## AgAl$_2$O$_3$Cl (Cm, monoclinic)
PBEsol results
remark: without LO-TO splitting
maximum zone-center phonon frequency (no LO-TO splitting): 858 cm^-1

## Sr-ended SrSnO$_3$(010)–Nb(110) interface
r²SCAN+rVV10 results
remark: this method failed its lab check
work of separation: 1.25 J m-2
metal–substrate work of adhesion W$_a$ (not exceeding 2σ_metal): 1.25 J m-2
wetting angle: 120 deg

## Dy$_6$Ni$_2$Ga (Immm, orthorhombic)
r2SCAN results
V/N: 24.1 Å^3/atom

## RbLuS$_2$ (R-3m, rhombohedral)
r²SCAN+rVV10 results
EFG V$_{zz}$ (Rb): -7.90 ×10²¹ V/m²
Rb-site field-gradient asymmetry parameter: 0.00
magnitude of C$_Q$(Rb): 25.5 MHz
frequency of the uppermost Rb NQR line: 12.7 MHz
EFG V$_{zz}$ (Lu): 4.15 ×10²¹ V/m²
Lu-site field-gradient asymmetry parameter: 0.00

## BiCuO3 (Pnma), holes
r²SCAN+SOC results
remark: The undoped crystal's own electrons and holes change the coefficient by 10 μV/K or more up to 10¹⁸ per cm³ at 600 K and up to 10²⁰ at 900 K, and the second set's often at heavier doping and lower temperature too. Those values, of which some even have their sign reversed, hang on the gap, and on giving electrons and holes the same relaxation time. r2SCAN usually makes a gap too narrow
largest ratio of power factor to scattering time at 300 K: 12 ×10¹⁰ W/(m K² s)
largest ratio of power factor to scattering time at 600 K: 26 ×10¹⁰ W/(m K² s)
largest ratio of power factor to scattering time at 900 K: 34 ×10¹⁰ W/(m K² s)

## K$_2$BaS$_2$ (I4/mmm, tetragonal)
rSCAN results
CBM effective mass: 0.58 m0

## Co2VAl (Fm-3m), (100) surface, ending in 2 Co over VAl and, on the other side, ending in VAl over 2 Co
r2SCAN results
γ$_{avg}$: 3.01 J m-2
isotropic part of the mean tensile surface stress: 2.8 N/m

## Cs3Pu3SnS8 (R-3m)
r²SCAN+rVV10 results
volume magnetization μ$_{0M}$: 0.36 T
DOS spin polarization at E$_F$: 84 %